Computed values

crystal, space group, case, theory, remark, result, measured
Cd6GeO8, Fm-3m, -, r²SCAN, -, "BTE-calculated LTC along the a axis at 300 K using r2SCAN 4.98 W m⁻¹ K⁻¹; lattice thermal conductivity along the b axis at 300 K (BTE, r2SCAN) 4.98 W m⁻¹ K⁻¹; c-axis lattice thermal conductivity at 300 K from the Boltzmann transport equation with r2SCAN 4.98 W m⁻¹ K⁻¹; phonon mean-free-path at a normalised accumulated thermal conductivity of 0.5 at 300 K (Peierls–Boltzmann equation, r²SCAN) 57.2 nm; κ_L (avg., isotopically pure, 300 K, r2SCAN-BTE) 5.05 W m⁻¹ K⁻¹; four-phonon (4ph) share of scattering among the phonons responsible for heat transport at 300 K from the Peierls–Boltzmann equation in r2SCAN 8.6 %", -
Ag2PF6, C2/c, -, r²SCAN, -, unscreened Drude ħω_p 1.91 eV; minimum unscreened plasma energy over polarizations 0.06 eV; lowest plasmon frequency 2.32 eV; photon-energy span of the clear window above the plasmon 3.51 eV; mean imaginary part of the interband dielectric function from 800 to 2500 nm 0.00, -
rubidium thallium actinium oxide (Rb3TlAc2O6), C2/m, -, r2SCAN shifted to the HSE06 gap, -, n_∞ 1.95; electronic dielectric constant 3.80; index of refraction n for 589 nm light 2.02; long-wavelength birefringence 0.096; birefringence at a wavelength of 589 nm 0.117; Abbe number 15, -
Hg3VS2F6, C2/m, 300 K, r2SCAN+U+rVV10, -, "median v_g (heat carriers, highest-κ direction) 1.3 km s⁻¹; median τ of heat-carrying phonons along the κ_max direction 8.6 ps", -
CmF3, P63/mmc, -, r²SCAN, -, hull distance 34 meV/atom; cohesive energy 5.84 eV/atom; calculated density 9.80 g/cm^3; net magnetic moment 7 μB per formula unit; formation energy with SOC -4.205 eV/atom, -
wurtzite InSb, -, sheared by +3% between the [0001] and [1-100] axes, SevenNet-0 (machine-learned potential), -, lowest zone-center optical phonon frequency (negative if imaginary) 36.75 1/cm, -
Sr2Mn(PO4)(P2O7), P21/c, -, r2SCAN+U, -, hull distance 0.0 meV/atom; calculated density 3.85 g/cm^3, -
SrCuMg(PO4)2, P-1, -, r2SCAN+U, -, Weiss constant θ -1.7 K, -
LaSeS, Pnma, -, r²SCAN, -, shear modulus μ 41 GPa; tensile modulus 103 GPa, -
SrMnAsO6, P312, -, r2SCAN+U, -, per-atom electron population of the occupied Mn(3d) states 4.8; occupied Mn 3d band center relative to the Fermi level -3.74 eV; per-atom electron population of the occupied As(4s) states 0.6; occupied As 4s band center relative to the Fermi level -8.79 eV; per-atom electron population of the occupied As(4p) states 1.1; occupied As 4p band center relative to the Fermi level -5.17 eV, -
Yb-Co-Ga compound Yb2Co3Ga9, Cmcm, -, r²SCAN, -, theoretical band-gap energy (incl. SOC) 0.00 eV, -
La-Ni compound LaNi, Cmcm, -, rVV10, -, formation enthalpy -0.3 eV/atom, "formation enthalpy = -49.6 kJ/mol (298 K, high temperature calorimetry)"
cesium palladium telluride (CsPd6Te2), P4/mmm, -, r²SCAN, -, B_0 47 GPa, -
europium ytterbium cobalt carbide (Eu2YbCoC4), C2/m, -, r²SCAN, -, "Drude plasma energy ħΩ_p 1.57 eV; root mean square (RMS) electron velocity on the Fermi surface 1.70 ×10⁵ m/s; λ × ρ_0 39.4 ×10⁻¹⁶ Ω m²; ħω_p,min 1.07 eV; maximum plasma frequency 1.91 eV; best-axis ρλ 26.2 ×10⁻¹⁶ Ω m²", -
strontium copper nitride (SrCuN), C2/c, -, r²SCAN, -, shear modulus μ 33.8 GPa; tensile modulus 87.1 GPa; Poisson ratio 0.29; calculated density 5.08 g/cm^3; B 68.3 GPa; universal anisotropy index A^U 0.14, -
Cs2KCo(CN)6, P21/c, -, r²SCAN, -, formation enthalpy -0.3 eV/atom, -
alpha-PbO2-type GeO2, -, 600 K, r²SCAN, -, 50% thermal conductivity accumulation frequency 114 1/cm; 90% thermal conductivity accumulation frequency 364 1/cm, -
C20H14N2O8, P-1, "H vacancy, site 2i at 0.38 0.3 0.01", r2SCAN+rVV10 with HSE06 band edges, further charges may be stable, (1-/0) thermodynamic transition level above the valence band edge 1.49 eV; (1-/0) thermodynamic transition level below the conduction band edge 0.80 eV, -
HgC4N3H5Cl2, P21/m, -, r2SCAN and r2SCAN+rVV10, -, electronic dielectric constant 3.36; ionic part of the relative permittivity 3.65; real part of the refractive index 1.83; Δn 0.155; electronic zero-frequency reflectivity R(0) 0.086; electronic contribution to the polarizability 19.0 Å³ per formula unit, -
Nb2TeSe5, Pm, -, rev-vdW-DF2, -, volume 22 Å^3/atom, -
K2Pt, Fm-3m, -, r²SCAN, -, B_0 17 GPa, -
copper nickel gallium fluoride (CuNiGaF6), P-31c, -, r2SCAN+U, -, largest local spin moment inside an integration sphere 1.73 Bohr magnetons, -
Ni2Ga2Sn, P-3m1, -1.5% biaxial strain in the (0001) plane, PBEsol, -, volume 15 Å^3/atom, -
zinc-blende ZnPo, -, -, HSE06, -, theoretical minimum direct energy gap 0.47 eV, -
C7H13ClN2O, P-1, -, r2SCAN+rVV10, -, elastic constant C24 1.8 GPa; elastic constant C25 0.7 GPa; elastic constant C26 1.7 GPa; elastic constant C34 -1.9 GPa; elastic constant C35 2.6 GPa; elastic constant C36 -0.2 GPa, -
tetragonal SnO2(110)/orthorhombic Ag2GeS3(100) interface, -, -, r2SCAN+rVV10, -, ideal work of separation 0.43 J/m^2; shortest nearest-neighbour distance across the interface 2.42 Å; interface dipole (ID) 0.33 eV, -
indium gallium oxide (In7GaO12), C2/c, "N atom occupying an O lattice site, Wyckoff site 8f, x = 0.1, y = 0.13, z = 0.74", r2SCAN with HSE06 band edges, -, emission FWHM at 300 K for hole capture in charge state -1 0.51 eV, -
La2Fe2P2N, C2/m, -, r²SCAN, -, per-atom electron population of the occupied La(5d) states 2.0; occupied La 5d band center relative to the Fermi level -3.19 eV; per-atom electron population of the occupied La(4f) states 0.2; occupied La 4f band center relative to the Fermi level -2.38 eV; per-atom electron population of the occupied Fe(3d) states 6.6; occupied Fe 3d band center relative to the Fermi level -3.21 eV, -
Mn-Co-Ga compound MnCo3Ga2, Cmmm, -, r²SCAN, -, per-atom electron population of the occupied Ga(4p) states 2.5; occupied Ga 4p band center relative to the Fermi level -4.20 eV, -
CaBe2Al2N4, P4/m, -, r²SCAN, -, calculated density 3.22 g/cm^3; decomposition energy (negative if stable) 63 meV/atom; cohesive energy 5.37 eV/atom, -
MnPt2Ni9, P-3m1, -, r²SCAN, -, volume 12 Å^3/atom, -
monoclinic AlNbO4, -, -, r²SCAN, -, ε(0) 11, "static permittivity = 12 (ceramic, microwave frequency)"